Calculated properties

Crystal	Space group	Theory	Unit cell volume (8 atoms) [Å³]	Volume per atom [Å³]
NpN	Fm-3m	r²SCAN	122.3	15.29